Simulation summary

CuLuSrS3 in Cmcm, strontium-on-lutetium antisite defect (Sr_Lu); r²SCAN with HSE06 band edges; acceptor ionization energy (0/-) 0.05 eV; E_c − ε(0/-) 2.22 eV
AlGa4Sb5 in R3m, antimony-on-gallium antisite defect (Sb_Ga), site 3a at 0 0 0; r²SCAN+rVV10 with HSE06 band edges (remark: further charges may be stable); ε(2+/+) − E_v 0.22 eV; E_c − ε(2+/+) 0.74 eV; ε(+/0) − E_v 0.82 eV; donor ionization energy (+/0) 0.14 eV
Ge(TeO3)2 in P21/c, Cl on O's site, site 4e at 0.19 0.09 0.24; r²SCAN with HSE06 band edges; ε(+/0) − E_v 3.12 eV; donor ionization energy (+/0) 2.25 eV; acceptor ionization energy (0/-) 4.11 eV; E_c − ε(0/-) 1.27 eV
β-lithium boron nitride, hydrogen interstitial (H_i); r²SCAN with HSE06 band edges; ε(+/-) − E_v 2.69 eV; E_c − ε(+/-) 2.02 eV
Sr3GeO in Pnma, strontium-site thulium (Tm_Sr), site 4c at 0.01 0.25 0.06; r²SCAN+rVV10 with HSE06 band edges (remark: further charges may be stable; 4f levels left out); ε(+/0) − E_v 0.73 eV; donor ionization energy (+/0) 0.01 eV
InTe (indium monotelluride) in R-3m, tellurium vacancy (V_Te); r²SCAN+rVV10 with HSE06 band edges; acceptor ionization energy (0/-) 0.49 eV; E_c − ε(0/-) 0.47 eV; ε(-/2-) − E_v 0.62 eV; E_c − ε(-/2-) 0.33 eV
GaInO3 in R-3, oxygen vacancy (V_O); HSE (remark: further charges may be stable); ε(2+/+) − E_v 2.80 eV; E_c − ε(2+/+) 0.62 eV; ε(+/0) − E_v 2.82 eV; donor ionization energy (+/0) 0.60 eV
Ti3HfO8 in P-1, interstitial oxygen (O_i); HSE; ε(2+/+) − E_v 0.77 eV; E_c − ε(2+/+) 3.29 eV; ε(+/0) − E_v 1.17 eV; donor ionization energy (+/0) 2.89 eV; ε(0/2-) − E_v 2.29 eV; E_c − ε(0/2-) 1.77 eV